Simulation summary

Calculations on conduction-band electrons in BaSrCaMgSi2O8 in P3m1 with HSE06 with spin–orbit coupling yield a Seebeck coefficient α for a doping density of 1e+18/cm³ at 600 K of -475 uV/K, a Seebeck coefficient α for a doping density of 1e+19/cm³ at 600 K of -281 uV/K and a Seebeck coefficient α for a doping density of 1e+20/cm³ at 600 K of -119 uV/K.

With HSE06 with spin–orbit coupling, we obtain for holes in Ca3ZnO4 in Pmn21 a Seebeck coefficient α for a doping density of 1e+18/cm³ at 600 K of 786 uV/K, a Seebeck coefficient α for a doping density of 1e+19/cm³ at 600 K of 588 uV/K, a Seebeck coefficient α for a doping density of 1e+20/cm³ at 600 K of 389 uV/K and a Seebeck coefficient α for a doping density of 1e+21/cm³ at 600 K of 185 uV/K.

With HSE06 with spin–orbit coupling, we obtain for conduction-band electrons in Mg3(BO3)2 in Pnnm a Seebeck coefficient α for a doping density of 1e+18/cm³ at 600 K of -482 uV/K, a Seebeck coefficient α for a doping density of 1e+19/cm³ at 600 K of -287 uV/K and a Seebeck coefficient α for a doping density of 1e+20/cm³ at 600 K of -115 uV/K.

With HSE06 with spin–orbit coupling, we obtain for holes in Ga4Sb3As in P-43m a Seebeck coefficient α for a doping density of 1e+18/cm³ at 600 K of 138 uV/K, a Seebeck coefficient α for a doping density of 1e+19/cm³ at 600 K of 286 uV/K and a Seebeck coefficient α for a doping density of 1e+20/cm³ at 600 K of 130 uV/K.

With HSE06 with spin–orbit coupling, we obtain for mobile holes (h⁺) in Ca5As3F in I4/mcm a Seebeck coefficient α for a doping density of 1e+18/cm³ at 600 K of 522 uV/K, a Seebeck coefficient α for a doping density of 1e+19/cm³ at 600 K of 329 uV/K, a Seebeck coefficient α for a doping density of 1e+20/cm³ at 600 K of 171 uV/K and a Seebeck coefficient α for a doping density of 1e+21/cm³ at 600 K of 64 uV/K.

Calculations on electrons in hexagonal WSi2 in P6222 with HSE06 with spin–orbit coupling yield a Seebeck coefficient α for a doping density of 1e+18/cm³ at 600 K of -177 uV/K, a Seebeck coefficient α for a doping density of 1e+19/cm³ at 600 K of -407 uV/K, a Seebeck coefficient α for a doping density of 1e+20/cm³ at 600 K of -254 uV/K and a Seebeck coefficient α for a doping density of 1e+21/cm³ at 600 K of -124 uV/K.

Calculations on conduction-band electrons in CsK2Sc(PO4)2 in P-3m1 with HSE06 with spin–orbit coupling yield a Seebeck coefficient α for a doping density of 1e+18/cm³ at 600 K of -636 uV/K, a Seebeck coefficient α for a doping density of 1e+19/cm³ at 600 K of -438 uV/K, a Seebeck coefficient α for a doping density of 1e+20/cm³ at 600 K of -248 uV/K and a Seebeck coefficient α for a doping density of 1e+21/cm³ at 600 K of -115 uV/K.

With HSE06 with spin–orbit coupling, we obtain for conduction-band electrons in Zn2HfO4 in C2/m a Seebeck coefficient α for a doping density of 1e+18/cm³ at 600 K of -458 uV/K, a Seebeck coefficient α for a doping density of 1e+19/cm³ at 600 K of -264 uV/K and a Seebeck coefficient α for a doping density of 1e+20/cm³ at 600 K of -100 uV/K.

Calculations on electrons in Ba2SrMoO6 in I4/m with HSE06 with spin–orbit coupling yield a Seebeck coefficient α for a doping density of 1e+18/cm³ at 600 K of -664 uV/K, a Seebeck coefficient α for a doping density of 1e+19/cm³ at 600 K of -466 uV/K, a Seebeck coefficient α for a doping density of 1e+20/cm³ at 600 K of -274 uV/K and a Seebeck coefficient α for a doping density of 1e+21/cm³ at 600 K of -113 uV/K.

Calculations on mobile holes (h⁺) in Ba3Cu2Sc2O5S2 in I4/mmm with r2SCAN with spin–orbit coupling yield a Seebeck coefficient α for a doping density of 1e+18/cm³ at 600 K of 677 uV/K, a Seebeck coefficient α for a doping density of 1e+19/cm³ at 600 K of 479 uV/K, a Seebeck coefficient α for a doping density of 1e+20/cm³ at 600 K of 281 uV/K and a Seebeck coefficient α for a doping density of 1e+21/cm³ at 600 K of 91 uV/K.

Calculations on mobile holes (h⁺) in AgP3O8 in C2/m with r2SCAN with spin–orbit coupling (remark: The holes are so heavy that they may hop rather than move in bands, which the calculation assumes) yield a Seebeck coefficient α for a doping density of 1e+18/cm³ at 600 K of 839 uV/K, a Seebeck coefficient α for a doping density of 1e+19/cm³ at 600 K of 641 uV/K, a Seebeck coefficient α for a doping density of 1e+20/cm³ at 600 K of 442 uV/K and a Seebeck coefficient α for a doping density of 1e+21/cm³ at 600 K of 240 uV/K.

With r2SCAN with spin–orbit coupling, we obtain for conduction-band electrons in BN in F-43m a Seebeck coefficient α for a doping density of 1e+18/cm³ at 600 K of -566 uV/K, a Seebeck coefficient α for a doping density of 1e+19/cm³ at 600 K of -369 uV/K, a Seebeck coefficient α for a doping density of 1e+20/cm³ at 600 K of -182 uV/K and a Seebeck coefficient α for a doping density of 1e+21/cm³ at 600 K of -53 uV/K.

With r2SCAN with spin–orbit coupling, we obtain for conduction-band electrons in Bi2Se3 in P2_1/m (remark: The undoped crystal's own electrons and holes change the coefficient by 10 μV/K or more up to 10¹⁸ per cm³ at 600 K and up to 10¹⁹ at 900 K, and the second set's often at heavier doping and lower temperature too. Those values hang on the gap, and on giving electrons and holes the same relaxation time. r2SCAN usually makes a gap too narrow. HSE06 gives these bands a gap of 0.62 eV) a Seebeck coefficient α for a doping density of 1e+18/cm³ at 600 K of -373 uV/K, a Seebeck coefficient α for a doping density of 1e+19/cm³ at 600 K of -303 uV/K, a Seebeck coefficient α for a doping density of 1e+20/cm³ at 600 K of -156 uV/K and a Seebeck coefficient α for a doping density of 1e+21/cm³ at 600 K of -33 uV/K.

Calculations on conduction-band electrons in LaAuSn in P6_3mc with r2SCAN with spin–orbit coupling (remark: The undoped crystal's own electrons and holes change the coefficient by 10 μV/K or more up to 10²¹ per cm³ at 300 K, up to 10²¹ at 600 K and up to 10²¹ at 900 K, and the second set's often at heavier doping and lower temperature too. Those values, of which some even have their sign reversed, hang on the overlap, and on giving electrons and holes the same relaxation time. r2SCAN can close a real gap) yield a Seebeck coefficient α for a doping density of 1e+18/cm³ at 600 K of -15 uV/K, a Seebeck coefficient α for a doping density of 1e+19/cm³ at 600 K of -17 uV/K, a Seebeck coefficient α for a doping density of 1e+20/cm³ at 600 K of -39 uV/K and a Seebeck coefficient α for a doping density of 1e+21/cm³ at 600 K of -103 uV/K.

With r2SCAN with spin–orbit coupling, we obtain for conduction-band electrons in Sr4P2Te in Fd-3m a Seebeck coefficient α for a doping density of 1e+18/cm³ at 600 K of -498 uV/K, a Seebeck coefficient α for a doping density of 1e+19/cm³ at 600 K of -303 uV/K, a Seebeck coefficient α for a doping density of 1e+20/cm³ at 600 K of -132 uV/K and a Seebeck coefficient α for a doping density of 1e+21/cm³ at 600 K of -31 uV/K.

Calculations on conduction-band electrons in SrF4 in C2/m with HSE06 with spin–orbit coupling (remark: The electrons are so heavy that they may hop rather than move in bands, which the calculation assumes) yield a Seebeck coefficient α for a doping density of 1e+18/cm³ at 600 K of -902 uV/K, a Seebeck coefficient α for a doping density of 1e+19/cm³ at 600 K of -704 uV/K, a Seebeck coefficient α for a doping density of 1e+20/cm³ at 600 K of -505 uV/K and a Seebeck coefficient α for a doping density of 1e+21/cm³ at 600 K of -304 uV/K.